Calculated properties

[LDA] Hg3ZnTe4 (space group Amm2), at 2 GPa (remark: without LO-TO splitting): highest optical phonon frequency at Γ = 184 cm-1
[HSE06] TiPt₄Al (space group Cmmm), +1% isotropic strain within the (001) plane (remark: without LO-TO splitting): highest optical phonon frequency at Γ = 369 cm-1
[r2SCAN] Ba₃Bi(BO₃)₃ (space group R3̄) (remark: without LO-TO splitting): highest optical phonon frequency at Γ = 1283 cm-1
[r2SCAN] ordered GeS₀.₇₅Te₀.₂₅ (space group R3m) (remark: without LO-TO splitting): highest optical phonon frequency at Γ = 326 cm-1